DFT results

Bi3 Cd4 Cs1 (space group No. 123) was studied in r2SCAN, where its unit cell volume (8 atoms) equals 274.7 Å³.
Within r2SCAN, As1 O64 Sr24 V15 (space group No. 160) is found to have a cell volume V (hexagonal axes) of 4384 Å³, a number of formula units Z of 3 and a volume per atom of 14.05 Å³.
ordered MnIn$_{0.25}$Al$_{0.75}$ (space group No. 123) was studied in r2SCAN, where its cell volume V equals 119.7 Å³ and its number of atoms in the cell equals 8.
Within r²SCAN+U, CrTi2V2O8 (space group Pc) is found to have a unit-cell volume of 264.9 Å³ and a number of atoms in the cell of 26.
Within r2SCAN, Ga1 Ni1 Y2 (space group No. 123) is found to have a unit cell volume of 83.94 Å³, a number of formula units Z of 1 and a volume per atom of 20.98 Å³.
Cs1 K1 Mg1 Pb1 (space group No. 38) was studied in r2SCAN, where its conventional cell volume equals 721.5 Å³ and its number of atoms in the cell equals 16.
B4 Ir5 Lu2 (space group No. 69) was studied in HSEsol+SOC, where its cell volume V (44 atoms) equals 578.8 Å³.
Al2 Ga1 In1 N4 (space group No. 156) was studied in PBE, where its volume of the unit cell equals 97.63 Å³ and its number of formula units Z equals 1.
O10 Pb2 Ta3 Tl1 (space group No. 25) was studied in r2SCAN, where its unit cell volume equals 240.3 Å³, its number of formula units Z equals 1 and its volume per atom equals 15.02 Å³.
Within r2SCAN, Co2 In2 Si3 (space group No. 164) is found to have a unit cell volume (70 atoms) of 1133 Å³ and a volume per atom of 16.18 Å³.
Within r²SCAN+rVV10, Co1 O4 P1 (space group No. 12) is found to have a unit cell volume of 112.2 Å³, a number of formula units Z of 2 and a volume per atom of 9.346 Å³.
Within PBE+U, Co8 Eu1 P5 (space group No. 59) is found to have a unit-cell volume (28 atoms) of 343.6 Å³.
Co3 N1 Pt1 (space group No. 221) was studied in HSE06, where its cell volume equals 55.94 Å³, its number of formula units Z equals 1 and its volume per atom equals 11.19 Å³.
Within r2SCAN, Hf5 In3 (space group No. 65) is found to have a unit-cell volume (16 atoms) of 346.0 Å³ and a volume per atom of 21.63 Å³.
Ag3 Y4 Zn1 (space group No. 25) was studied in r2SCAN, where its volume of the conventional unit cell (Z = 1) equals 194.9 Å³.
Hf2 N5 Ti2 V1 (space group No. 139) was studied in PBE, where its unit cell volume (20 atoms) equals 208.4 Å³.
GaAlNP (space group P3m1) was studied in SevenNet-l3i5 (machine-learned potential), where its conventional cell volume (8 atoms) equals 123.8 Å³.
Within PBEsol, HfTiGe2Se8 (space group I-4) is found to have a conventional cell volume of 519.0 Å³, a number of formula units Z of 2 and a volume per atom of 21.62 Å³.
Within OFR2, F2 Nb1 O8 Ta1 Zr2 (space group No. 3) is found to have a unit cell volume of 184.7 Å³ and a number of formula units Z of 1.
Al3 Sn1 (space group No. 221) was studied in PBEsol+D3(BJ), where its unit cell volume equals 72.93 Å³ and its number of atoms in the cell equals 4.
Ge3 Te4 (space group No. 166) was studied in r2SCAN, where its cell volume (hexagonal axes, Z = 3) equals 626.9 Å³ and its volume per atom equals 29.85 Å³.
Nb5 O12 (space group No. 5) was studied in PBE, where its unit cell volume equals 576.3 Å³ and its number of atoms in the cell equals 34.
Within r2SCAN, Mo2 W5 (space group No. 69) is found to have a volume of the unit cell of 443.4 Å³ and a number of atoms in the cell of 28.
B1 Co1 La1 (space group No. 129) was studied in r2SCAN, where its unit cell volume equals 108.3 Å³ and its number of atoms in the cell equals 6.